Simulation summary

orthorhombic Cd₆SiGeO₂ [Imm2, no. 44] was studied in PBE, where its density of electronic states g(E) within roughly 0.2 eV on either side of the Fermi level equals 0.191 states/eV per atom. Within PBEsol, TiN is found to have a density of electronic states g(E) within roughly 0.2 eV on either side of the Fermi level of 0.403 states/eV per atom, an average Fermi velocity of 7.320 10⁵ m/s, a polycrystalline shear modulus in the Voigt-Reuss-Hill approximation of 201.0 GPa, a Young's modulus (Voigt–Reuss–Hill average) of 493.1 GPa, a second-order elastic constant C11 of 641.9 GPa and a second-order elastic constant C12 of 130.5 GPa. Measurements on it find a shear modulus of 192 GPa (cubic), a Young's modulus of 440 GPa, a C11 of 625 GPa (cubic) and a C12 of 165 GPa (cubic). Within PBE, L12 AgPt₃ [Pm-3m, no. 221] (remark: doubtful) is found to have a density of electronic states g(E) within roughly 0.2 eV on either side of the Fermi level of 0.960 states/eV per atom. LuAuGe [P63mc] was studied in PBE (remark: doubtful), where its density of electronic states g(E) within roughly 0.2 eV on either side of the Fermi level equals 0.146 states/eV per atom. trigonal TiTaC [P3m1, no. 156] was studied in PBE, where its density of electronic states g(E) within roughly 0.2 eV on either side of the Fermi level equals 0.960 states/eV per atom and its average Fermi velocity equals 2.718 10⁵ m/s. tetragonal Rh₂BaP₂ [I4/mmm, no. 139] was studied in PBEsol, where its density of electronic states g(E) within roughly 0.2 eV on either side of the Fermi level equals 0.621 states/eV per atom, its isotropically averaged Drude plasma energy equals 4.286 eV, its ħω_p,ab equals 4.401 eV, its Drude ħω_p (c-axis component) equals 4.047 eV, its direction-averaged resistivity scaling figure of merit (ρ0λ) equals 13.62 10⁻¹⁶ Ω m² and its product of resistivity and electron mean free path in the ab plane equals 12.66 10⁻¹⁶ Ω m². rhombohedral AsAlNSb [R3m, no. 160] (on the lattice of InAlNSb) was studied in PBEsol, where its density of electronic states g(E) within roughly 0.2 eV on either side of the Fermi level equals 0.437 states/eV per atom, its isotropically averaged Drude plasma energy equals 4.874 eV, its ħω_p,ab equals 4.740 eV, its Drude ħω_p (c-axis component) equals 5.131 eV, its direction-averaged resistivity scaling figure of merit (ρ0λ) equals 14.35 10⁻¹⁶ Ω m² and its product of resistivity and electron mean free path in the ab plane equals 14.92 10⁻¹⁶ Ω m². Within r2SCAN, monoclinic ordered W₀.₂₅Mo₀.₇₅ [P2/m, no. 10] is found to have a density of electronic states g(E) within roughly 0.2 eV on either side of the Fermi level of 0.522 states/eV per atom, an average Fermi velocity of 7.688 10⁵ m/s, a polycrystalline shear modulus in the Voigt-Reuss-Hill approximation of 135.7 GPa, a Young's modulus (Voigt–Reuss–Hill average) of 351.2 GPa, an isotropically averaged Drude plasma energy of 8.156 eV and a direction-averaged resistivity scaling figure of merit (ρ0λ) of 6.846 10⁻¹⁶ Ω m². CsCl-type PtSc was studied in WC, where its density of electronic states g(E) within roughly 0.2 eV on either side of the Fermi level equals 0.587 states/eV per atom and its average Fermi velocity equals 7.650 10⁵ m/s. Within PBEsol, Na2TlAlCl6 [P4/mmm] is found to have a density of electronic states g(E) within roughly 0.2 eV on either side of the Fermi level of 0.077 states/eV per atom. Within RPBE, tetragonal Ta₂TiC₃ [I4/mmm, no. 139] is found to have a density of electronic states g(E) within roughly 0.2 eV on either side of the Fermi level of 0.324 states/eV per atom. Within WC, tetragonal CuIrMo₂ [P4mm, no. 99] is found to have a density of electronic states g(E) within roughly 0.2 eV on either side of the Fermi level of 1.204 states/eV per atom and an average Fermi velocity of 2.229 10⁵ m/s.